{"formula": "cubic TiZn₇", "sg": "Fm3̄m", "xc": "r²SCAN", "volume of the unit cell (Z = 4) [Å³]": 468.5}
{"formula": "triclinic B₂P₂O₇F₂", "sg": "P1", "xc": "r²SCAN", "volume of the unit cell (13 atoms) [Å³]": 150.4}
{"formula": "cubic Ra₂LuBiO₆", "sg": "Fm3̄m", "xc": "DFT-LDA", "volume of the unit cell [Å³]": 620.5, "number of formula units Z": 4}
{"formula": "triclinic Ni₈SnAs₂", "sg": "P1̄", "xc": "r²SCAN", "volume of the unit cell [Å³]": 134.0, "number of formula units Z": 1, "volume per atom [Å³]": 12.18}
{"formula": "monoclinic CaHfSi₂O₇", "sg": "C2", "xc": "r²SCAN", "volume of the unit cell [Å³]": 270.8, "number of atoms in the cell": 22}
{"formula": "rhombohedral AuRhO₂", "sg": "R3̄m", "xc": "r²SCAN+rVV10", "volume of the unit cell (hexagonal axes) [Å³]": 150.6, "number of formula units Z": 3}
{"formula": "trigonal InAlSeS", "sg": "P3m1", "xc": "DFT-LDA", "volume of the unit cell [Å³]": 97.02, "number of formula units Z": 1}
{"formula": "trigonal In₂Au₂Sn", "sg": "P3̄m1", "xc": "GGA-PBEsol", "volume of the unit cell (Z = 1) [Å³]": 116.0}
{"formula": "trigonal HgZnTe₂", "sg": "P3m1", "xc": "PBEsol+U", "volume of the unit cell [Å³]": 125.7, "number of formula units Z": 1}
{"formula": "rhombohedral FeAlGe₂", "sg": "R3̄m", "xc": "r²SCAN", "volume of the unit cell (hexagonal axes, 48 atoms) [Å³]": 810.7}
{"formula": "Tl2SeS", "sg": "Fmmm", "xc": "r²SCAN+rVV10", "volume of the unit cell [Å³]": 867.5, "number of formula units Z": 8}
{"formula": "tetragonal B₃Al₂Sb₅", "sg": "I4̄m2", "xc": "PET-MAD-S 1.6+D3(BJ) (machine-learned potential)", "volume of the unit cell [Å³]": 440.1, "number of formula units Z": 2}
{"formula": "trigonal Mg₂ZnO₃", "sg": "P3̄m1", "xc": "rigid-ion Morse (force field)", "volume of the unit cell (Z = 2) [Å³]": 133.3, "volume per atom [Å³]": 11.11}
{"formula": "orthorhombic GaB", "sg": "Cccm", "xc": "r²SCAN", "volume of the unit cell [Å³]": 1316, "number of atoms in the cell": 96}
{"formula": "TiCrCo4", "sg": "F-43m", "xc": "GGA-PBE", "volume of the unit cell (Z = 4) [Å³]": 291.8, "volume per atom [Å³]": 12.16}
{"formula": "BaY2O2", "sg": "I4/mmm", "xc": "HSE", "volume of the unit cell [Å³]": 290.4, "number of formula units Z": 2}
{"formula": "HgIn2I8", "sg": "C2/m", "xc": "r²SCAN+rVV10", "volume of the unit cell (22 atoms) [Å³]": 919.2}
{"formula": "orthorhombic HfZrMoTiO₈", "sg": "P222", "xc": "HSE", "volume of the unit cell (12 atoms) [Å³]": 126.1, "volume per atom [Å³]": 10.51}
{"formula": "trigonal Gd₄MnFeCl₂", "sg": "P3m1", "xc": "GGA-PBE", "volume of the unit cell (8 atoms) [Å³]": 218.2}
{"formula": "orthorhombic nickel monoboride", "sg": "Cmcm", "xc": "PET-OMAD-S (machine-learned potential)", "volume of the unit cell (8 atoms) [Å³]": 62.79}
{"formula": "SnMg5Se4Te2", "sg": "P3m1", "xc": "PET-OMat-S (machine-learned potential)", "volume of the unit cell (12 atoms) [Å³]": 373.7}
{"formula": "trigonal Sn₃Cl₂Br₄", "sg": "P3̄m1", "xc": "rev-vdW-DF2", "volume of the unit cell [Å³]": 294.0, "number of atoms in the cell": 9}
{"formula": "TiRu2Be", "sg": "Fm-3m", "xc": "r²SCAN", "volume of the unit cell [Å³]": 202.9, "number of atoms in the cell": 16, "volume per atom [Å³]": 12.68}
{"formula": "tetragonal ZrTaNb", "sg": "I4mm", "xc": "r²SCAN-L", "volume of the unit cell [Å³]": 119.0, "number of atoms in the cell": 6, "volume per atom [Å³]": 19.84}